Simulation summary

Formula, Symmetry, Method, Result
Br2Cl4In2Zr, C2/m, HSE06, calculated energy band gap 3.08 eV
Li2MnF6 (lithium manganese fluoride), P4_2/mnm, r2SCAN+U, "phonon mean free path at 50% cumulative lattice thermal conductivity at 300 K (BTE, r2SCAN+U) 9.4 nm; 4-phonon to total scattering rate ratio τ_4ph⁻¹/τ_tot⁻¹ for heat-carrying modes (phonon BTE, r2SCAN+U, 300 K) 13.8 %; relative increase in r²SCAN+U κ_ph at T = 300 K with isotope scattering switched off 0.26 %"